| Formula | Theory | AMSET-calculated electron mobility μe at 600 K [cm²/(V s)] | AMSET-calculated power factor (PF) at 600 K, maximised over electron concentration [μW/(cm K²)] | n-type Seebeck coefficient S (10¹⁹ cm⁻³, 600 K, AMSET) [μV K⁻¹] | Peak n-type ZT at 600 K with an assumed lattice thermal conductivity | AMSET-calculated n-type mobility at 600 K along the axis with the second-highest mobility [cm²/(V s)] | 1/τ_POP (electrons, pure crystal, 600 K) [per ps] |
|---|---|---|---|---|---|---|---|
| half-Heusler titanium nickel stannide | AMSET without the carriers' screening of phonons (r²SCAN's bands fitted to HSE06's, with spin-orbit coupling) | 82 | 75.1 | -434 | 1.77 | 82 | 32.6 |